Calculated properties

r2SCAN+rVV10 predicts that BaBrHS in P6_3mc, #186 has a magnetic moment of 0.00 μB per formula unit.

HSE06 predicts that Ni5As in Cmmm has a magnetic moment of 4.20 μB per formula unit.

PBEsol predicts that CoMn3Ni2Pt2 in C2/m, #12 (remark: another spin order may be lower) has a net moment per formula unit of 13.00 μB.

r2SCAN+rVV10 gives Ag2GeK2S4 in Fddd, #70 a net magnetic moment of 0.00 μB/formula unit.